- layered α-lithium metaaluminate: G0W0 with the Bethe-Salpeter equation (from r2SCAN) energy of the lowest direct exciton by G0W0 and the Bethe-Salpeter equation 9.45 eV, computed binding energy of the exciton that the optical gap counts 0.76 eV
- Na₄Bi₂Te in I4/mmm, tetragonal: DFT-r2SCAN transmittance of daylight through a film 10 nm thick 90 %
- ZrPd3 in Pm-3m: DFT-r2SCAN density 10.66 g/cm³, energy above competing phases 27 meV/atom, cohesive energy 5.32 eV/atom, states at Fermi level 0.25 per eV per atom
- Fe₂RhSi in P4₂/mmc, tetragonal: DFT-r2SCAN largest atomic moment 3.04 μB, magnetisation 1.33 T, size of the spin polarisation at Fermi level 11 %, lead of parallel spins over the best other order 129 meV per magnetic atom